DFT results

| Formula | Space group | System | Functional | Remark | Result | experiment |
|---|---|---|---|---|---|---|
| chalcopyrite CuGaSe2 | - | - | r2SCAN+rVV10 | - | computed E_g (direct) 0.60 eV | band gap = 1.68 eV (chalcopyrite, 300 K) |
| CdSn3S4 | P4/mmm | lattice fixed to that of CdSn3Se4 | LDA | without LO-TO splitting | highest optical phonon frequency at Γ 211 cm-1 | - |
| C4H4CoN2O6V2 | C2/c | - | r2SCAN+rVV10 | - | rate of change of the band gap with pressure -6.3 meV/GPa; computed ∂E_g/∂(ln V) 0.32 eV; computed hydrostatic deformation potential of the lowest direct gap (dE/d ln V) 0.33 eV; logarithmic volume derivative of the magnetic moment -0.16; incompressibility K 50.5 GPa | - |
| Na2HgSe2 | I4/mmm | - | PET-OMAD-S (machine-learned potential) | - | atomic volume 29.1 Å^3/atom | - |